Calculated properties

Ca2SnI3 (P3m1), reaction: release_I by the RPA on a reaction (on r2SCAN's orbitals) → energy to give off solid I by the RPA 2.08 eV per I atom